DFT results

compound	space group	system	functional	remark	result
tetragonal FeNi(100)/cubic GaN(110) interface	-	-	r2SCAN+rVV10 with HSE06 band edges	this method failed a lab check: a barrier's change between two metals on one substrate	n-type Schottky barrier 1.16 eV; p-type Schottky barrier 1.84 eV
IrF4	Fdd2	-	hybrid DFT (HSE06)	-	hole effective mass along the heaviest direction 43 m_e; effective hole mass for density of states calculations 12 m_e; 300 K effective density of valence-band states N_V 1.1e+21 cm⁻³
CoMn2Ge	Imm2	(011)-oriented surface, Mn-terminated, with Co beneath and, on the other side, Mn-terminated, with Ge beneath	DFT (r2SCAN)	-	average surface energy 1.71 J/m2; azimuthally averaged mean surface stress (tensile > 0) 3.0 N/m
AuGaI3Br	P1	-	r2SCAN+rVV10	-	cell volume per atom 37.2 Å3/atom
Na2Se2	P63/mmc	-	r2SCAN+SOC	The undoped crystal's own electrons and holes change the coefficient by 10 μV/K or more up to 10¹⁸ per cm³ at 600 K and up to 10¹⁹ at 900 K, and the second set's often at heavier doping and lower temperature too. Those values, of which some even have their sign reversed, hang on the gap, and on giving electrons and holes the same relaxation time. r2SCAN usually makes a gap too narrow. HSE06 gives these bands a gap of 1.27 eV	relaxation-time-normalized electrical conductivity of the undoped crystal at 600 K 0.0035 ×10¹⁸ per Ω m s; relaxation-time-normalized electrical conductivity of the undoped crystal at 900 K 0.073 ×10¹⁸ per Ω m s
HgCsF4	C2/c	-	DFT (r2SCAN)	-	mean atoms-in-molecules (AIM) basin volume for Cs 35.0 Å^3; mean atoms-in-molecules (AIM) basin volume for Hg 16.9 Å^3; mean atoms-in-molecules (AIM) basin volume for F 16.8 Å^3
NpCu2Cl6	P21/c	-	r2SCAN+rVV10 shifted to the HSE06 gap	-	refractive index n_b at 589 nm 2.13; RI at 589 nm (6° from the c axis) 2.31; principal refractive index at 589 nm (axis close to the bc-plane normal) 2.62
Sr2AlSbO6	Fm-3m	-	DD-RSH-CAM with spin-orbit coupling	-	calculated bandgap 5.72 eV